Task: estimate the r²SCAN result for potassium lithium sulfide (KLiS) in P4/nmm (temperature: 300, doping: 19).
Answer: conductivity mass with 10¹⁹ electrons per cm³ at 300 K 0.39 mₑ, complexity factor with 10¹⁹ electrons per cm³ at 300 K 0.9, peak power factor with electrons at 300 K for 10 fs 2.5 μW/(cm K²), peak power factor with electrons at 300 K for 10 fs along the best axis 3.0 μW/(cm K²), ratio of the best axis's peak power factor with electrons at 300 K to the worst axis's at that doping 1.3 and conductivity mass with 10¹⁹ holes per cm³ at 300 K 1.61 mₑ